Computed values

Compound; Space group; Functional; Distance to the convex hull [meV/atom]; E_coh per atom [eV atom⁻¹]; Mass density [g/cc]; ΔHf (incl. SOC) [eV atom⁻¹]
tetragonal NpO₆PaRb₂; P4/mmm, no. 123; DFT (r2SCAN); 44; 6.06; 7.45; -3.148